Computed values

[r2SCAN+rVV10] Rb3K2CuSb2 (R-3m), Mössbauer signal from 121Sb nuclei: δ(Sb) relative to InSb = 1.26 mm/s, quadrupolar coupling constant at the Sb nucleus = -0.54 mm/s, principal EFG component Vzz at the Sb site = 1.24 ×10²¹ V/m², (Vxx − Vyy)/Vzz at the Sb site = 0.00
[r2SCAN] Th2SbN2 (I4/mmm), 121Sb Mössbauer spectrum: δ(Sb) relative to InSb = -0.47 mm/s, quadrupolar coupling constant at the Sb nucleus = 15.89 mm/s, principal EFG component Vzz at the Sb site = -36.3 ×10²¹ V/m², (Vxx − Vyy)/Vzz at the Sb site = 0.00
[r2SCAN] Au14GeSb (Amm2), 121Sb Mössbauer spectrum: δ(Sb) relative to InSb = -3.08 mm/s, quadrupolar coupling constant at the Sb nucleus = 3.15 mm/s, principal EFG component Vzz at the Sb site = -7.18 ×10²¹ V/m², (Vxx − Vyy)/Vzz at the Sb site = 0.36
[r2SCAN] YRu4Sb12 (Im-3), Mössbauer signal from 121Sb nuclei: δ(Sb) relative to InSb = -0.32 mm/s, quadrupolar coupling constant at the Sb nucleus = 8.46 mm/s, principal EFG component Vzz at the Sb site = -19.3 ×10²¹ V/m², (Vxx − Vyy)/Vzz at the Sb site = 0.44